First-principles data

LaTiAsO6 (space group P6_322) by r2SCAN+U, quasi-harmonic to first order => mean linear thermal expansion at 300 K by r2SCAN+U 4.5 10⁻⁶/K, mean linear thermal expansion from 300 to 1000 K by r2SCAN+U 5.7 10⁻⁶/K, mean Grüneisen parameter at 300 K by r2SCAN+U 0.84, thermal pressure coefficient at 300 K by r2SCAN+U 2.01 MPa/K